Computed values

We ran r2SCAN on Pt6Zn5Al (Immm) and found that its real part ε1 of the complex permittivity for 633 nm light is -5.5 and its Im(ε) at 633 nm is 13.
We ran r2SCAN on Cs2NaCo(CN)6 (P21/c) and found that its bulk modulus divided by modulus of rigidity is 2.74, its P-wave velocity VP is 3.46 km s⁻¹, its transverse sound velocity is 1.71 km s⁻¹, its average speed of sound is 1.92 km s⁻¹, its θD is 213 K and its lower limit of lattice thermal conductivity is 0.53 W/m-K.
When p-type transport in post-aragonite BaCO₃ is calculated with HSE06 + spin-orbit coupling, the S (900 K, doping 1e+18 cm⁻³) is 805 uV/K, the S (900 K, doping 1e+19 cm⁻³) is 607 uV/K, the S (900 K, doping 1e+20 cm⁻³) is 409 uV/K and the S (900 K, doping 1e+21 cm⁻³) is 217 uV/K.
When cubic Ba₂CoWO₆ (Fm-3m) is calculated with r2SCAN+U, the per-axis rms displacement of Ba atoms from equilibrium at 0 K is 0.035 Å, the per-axis rms displacement of Co atoms from equilibrium at 0 K is 0.040 Å, the per-axis rms displacement of W atoms from equilibrium at 0 K is 0.026 Å and the per-axis rms displacement of O atoms from equilibrium at 0 K is 0.058 Å.
We ran SevenNet-l3i5 (machine-learned potential) on orthorhombic K₂PdF₃Br (Amm2) and found that its lowest q = 0 optical phonon frequency ν_opt (minus sign if imaginary) is 34.37 1/cm.
We ran r2SCAN on trigonal La₃Al₂RhO₉ (P-3m1) (remark: has imaginary modes; without LO-TO splitting) and found that its ω_max(Γ) is 809 1/cm.
We ran r2SCAN on orthorhombic NH₄BePO₄ (Pna2₁) and found that its optical permittivity ε_opt is 2.47, its ε_ion is 4.15, its index of refraction is 1.57, its birefringence is 0.021, its sub-gap reflectivity R is 0.049 and its electronic polarizability volume is 7.25 Å³ per formula unit.
When Ti2RuB2 (P4/mbm) is calculated with r2SCAN, the B0 is 253 GPa.
We ran r2SCAN+rVV10 on rhombohedral Ba₃YInS₆ (R-3c) and found that its in-plane electron effective mass m*ab is 1.2 m₀ and its electron effective mass along c is 0.40 m₀.
We ran r2SCAN+U on tetragonal Pb₄Fe₃O₈Cl (P4/mmm) and found that its number of 2p electrons per oxygen atom in filled states is 5.1, its occupied O 2p band center relative to the valence band maximum is -2.73 eV, its number of 3p electrons per chlorine atom in filled states is 5.5 and its occupied Cl 3p band center relative to the valence band maximum is -2.15 eV.
We ran r2SCAN on monoclinic ZnH₄C₄O₄ (C2) (remark: signs depend on the cell's orientation) and found that its linear electro-optic coefficient r52 is -0.21 pm/V and its linear electro-optic coefficient r61 is -0.10 pm/V.
We ran r2SCAN on the (11-20) surface of Sr2CuO2Br (R-3m) (4.0 Å film) and found that its calculated lowest direct bandgap is 1.945 eV.
When trigonal PrRhI (P-3m1) is calculated with r2SCAN+rVV10, the layer exfoliation energy is 14.41 meV/Å^2.
We ran r2SCAN on orthorhombic Si₂N₂O (Cmc2₁) (strained +1.12% in shear between [001] and [100]) and found that its static εr is 5.9. In the lab, unstrained Si2N2O (orthorhombic, Cmc21) shows a static permittivity of 6.1 (ceramic, sintered with Li2O additive).
We ran r2SCAN+rVV10 on triclinic C₁₄H₁₀Cl₄FeO₂S₇ (P-1) and found that its average Fe Bader charge is 1.53 e, its average H Bader charge is 0.07 e, its average C Bader charge is -0.01 e, its average O Bader charge is -1.12 e, its average S Bader charge is 0.36 e and its average Cl Bader charge is -0.60 e.
When Ac2O2(SO4) (C2/c) is calculated with r2SCAN, the number of 6d electrons per actinium atom in filled states is 1.1, the occupied Ac 6d band center relative to the valence band maximum is -2.07 eV, the number of 5f electrons per actinium atom in filled states is 0.4, the occupied Ac 5f band center relative to the valence band maximum is -1.62 eV, the number of 3p electrons per sulfur atom in filled states is 1.2 and the occupied S 3p band center relative to the valence band maximum is -6.93 eV.
We ran r2SCAN on monoclinic Ba₈Ni₆N₇ (C2/c) and found that its formation energy is -0.59 eV per atom.
We ran PBEsol on orthorhombic CuAuSn₈ (C222) and found that its formation energy is -0.07 eV per atom.
We ran PBEsol on Fe7Co (Im-3m) and found that its electron-phonon mass enhancement parameter λ of minority-spin carriers is 0.25 and its spin-resolved λtr for the minority channel is 0.25.
We ran r2SCAN and r2SCAN+rVV10 on orthorhombic BaLaCuSe₂S (Cmcm) and found that its highest infrared-active longitudinal optical mode frequency is 306 1/cm.
We ran LDA on tetragonal HfTaGa (P4/nmm) and found that its formation energy is -0.38 eV per atom.
When the (100) facet of tetragonal MgCdTe₂ (P-4m2) (half a plane of CdTe termination above MgTe, from the bulk band edges) is calculated with HSE06, the VBM depth below vacuum is 6.16 eV.
We ran HSE06 + spin-orbit coupling on electrons in the conduction band of monoclinic Ti₂TeSe₆ (C2/m) and found that its S (300 K, doping 1e+18 cm⁻³) is -534 uV/K, its S (300 K, doping 1e+19 cm⁻³) is -339 uV/K, its S (300 K, doping 1e+20 cm⁻³) is -164 uV/K and its S (300 K, doping 1e+21 cm⁻³) is -94 uV/K.
When tetragonal MoPd₁₂In₃ (P4/mmm) is calculated with r2SCAN + spin-orbit coupling, the magnetocrystalline anisotropy constant is 0.045 MJ/m³ and the magnetocrystalline anisotropy energy is 0.070 meV per magnetic atom.